DFT results

PBE+U run on Cr₃NiSrO₈ in R3̄m, rhombohedral (remark: another spin order may be lower) finished: M_tot per f.u. = 8.00 Bohr magnetons
vdW-DF-cx run on Ge₂Te₃ in C2, monoclinic finished: magnetic moment = 0.00 μB per formula unit
DFT (PBE) run on Ni₃Pt₄Fe₇ in Pm, monoclinic (remark: another spin order may be lower) finished: total magnetic moment = 22.89 μB/formula unit
DFT (PBEsol) run on Bi₈Mg₄Eu₃Sr in Amm2, orthorhombic (remark: another spin order may be lower) finished: total spin moment = 20.48 μB per formula unit
DFT (PBE) run on NbCrC₂ in R3̄m, rhombohedral (remark: other calculations of this phase find no net moment) finished: total spin moment = 1.72 μB/formula unit
r2SCAN meta-GGA run on SnMnBO4 in Pnma (remark: another spin order may be lower) finished: magnetic moment = 4.00 μB per formula unit
r2SCAN meta-GGA run on Fe5Ir7 in Cmmm finished: magnetic moment per formula unit = 2.17 μB
LAK run on PbNiC2O6 in R-3m (remark: another spin order may be lower) finished: net magnetic moment = 2.0 μB per formula unit
r2SCAN+rVV10 run on Bi7Ge8TaTe20 in Cm finished: magnetic moment per formula unit = 2.00 μB
r2SCAN meta-GGA run on YNi2Si2 in I4/mmm finished: net magnetic moment = 0.00 μB/formula unit
r2SCAN meta-GGA run on GaZn₂AgO₄ in Pmn2₁, orthorhombic finished: total spin moment per formula unit = 0.00 μB
r2SCAN meta-GGA run on AlCo₂Pa in Fm3̄m, cubic finished: net magnetic moment = 2.05 μB per formula unit